Ni55Hf25Zr20 glass (at.%) was studied in r²SCAN (remark: a learned potential made the glass), where its harmonic heat capacity (500 K) equals 0.257 J/(g K) and its harmonic heat capacity (600 K) equals 0.259 J/(g K).